Simulation summary

compound & space group & case & method & result \\
\hline
CaLa2NpN4 & Fmm2 & 237Np Mössbauer spectrum & r2SCAN meta-GGA & Np IS vs. NpAl$_2$ -15 mm/s \\
K$_3$NpO$_2$F$_5$ & #141 & 237Np Mössbauer spectrum & r2SCAN meta-GGA & Np IS vs. NpAl$_2$ -54 mm/s \\
PbNpF6 & Fm-3m & 237Np Mössbauer spectrum & r2SCAN meta-GGA & Np IS vs. NpAl$_2$ -5 mm/s; Mössbauer quadrupole coupling of neptunium 0.00 mm/s \\
Ba$_2$NpO$_2$(PO$_4$)$_2$ & #12 & 237Np Mössbauer spectrum & r2SCAN meta-GGA & Np IS vs. NpAl$_2$ -49 mm/s \\
cesium barium neptunium oxide (Cs$_2$Ba$_2$NpO$_6$) & #12 & 237Np Mössbauer spectrum & r2SCAN meta-GGA & Np IS vs. NpAl$_2$ -59 mm/s \\
cesium rubidium neptunium sulfide (Cs$_3$Rb$_2$NpS$_6$) & #12 & 237Np Mössbauer spectrum & r²SCAN+rVV10 & Np IS vs. NpAl$_2$ -48 mm/s \\
strontium cobalt neptunium oxide (SrCoNpO$_5$) & #15 & 237Np Mössbauer spectrum & r2SCAN meta-GGA & Np IS vs. NpAl$_2$ -60 mm/s \\
barium calcium neptunium sulfide (Ba$_2$CaNpS$_6$) & #14 & 237Np Mössbauer spectrum & r²SCAN+rVV10 & Np IS vs. NpAl$_2$ -37 mm/s \\